DFT results

When MgHg3S4 (P-43m) is calculated with r2SCAN+rVV10 and r2SCAN, the maximum longitudinal piezoelectric modulus e is 0.78 C m⁻², the largest longitudinal piezoelectric charge coefficient is 18.1 pC/N, the maximum shear piezoelectric response d_shear is 31.4 pC/N, the absolute hydrostatic piezoelectric constant dh is 0.0 pC/N, the piezoelectric voltage constant g33 maximized over crystal orientation is 107 mV m/N and the maximum thickness-mode electromechanical coupling coefficient k_t² is 4.4 %.

When Cd2ZnS3 (Imm2) is calculated with DFT-r2SCAN, the maximum longitudinal piezoelectric modulus e is 0.30 C m⁻², the largest longitudinal piezoelectric charge coefficient is 4.8 pC/N, the maximum shear piezoelectric response d_shear is 8.6 pC/N, the absolute hydrostatic piezoelectric constant dh is 0.2 pC/N, the piezoelectric voltage constant g33 maximized over crystal orientation is 57.9 mV m/N and the maximum thickness-mode electromechanical coupling coefficient k_t² is 1.0 %.